Computed values

Calculations on Ba2GaBi2 (Cmc21) with r2SCAN meta-GGA yield a volume of the conventional unit cell (Z = 4) of 810.9 Å³.
Calculations on Cd4Se3S (P-43m) with PET-OMat-S (machine-learned potential) yield a cell volume V of 231.4 Å³, a number of formula units Z of 1 and a volume per atom of 28.93 Å³.
Calculations on triclinic Zn2Ru2O5 (P1) with r2SCAN meta-GGA yield a unit-cell volume (54 atoms) of 611.8 Å³.
Calculations on monoclinic Ba3Ru2P4 (C2/m) with r2SCAN meta-GGA yield a unit cell volume (Z = 2) of 483.5 Å³.